{"formula": "GaPdMg", "sg": "#189", "case": "neutral magnesium vacancy (VMg), Mg-rich limit", "xc": "DFT-r2SCAN", "formation energy before geometry optimization [eV]": 1.94, "change in total magnetic moment [Bohr magnetons]": 0.0}
{"formula": "ZnAuScCa", "sg": "#99", "xc": "DFT-r2SCAN", "reflectance at 450 nm [%]": 42, "reflectance at 550 nm [%]": 47, "reflectance at 633 nm [%]": 56, "reflectance at 650 nm [%]": 58}
{"formula": "SmCsSiS4", "sg": "#19", "case": "nitrogen-for-sulfur substitution (NS), Wyckoff site 4a, x = 0.11, y = 0.25, z = 0.85", "xc": "r²SCAN+rVV10 with HSE06 band edges", "number of unpaired electrons per defect of charge +1": 0.00, "number of unpaired electrons per defect of charge 0": 1, "number of unpaired electrons per defect of charge -1": 0.00}
{"formula": "NbFrO3", "sg": "#2", "xc": "DFT-r2SCAN", "atomic volume [Å³/atom]": 19.9}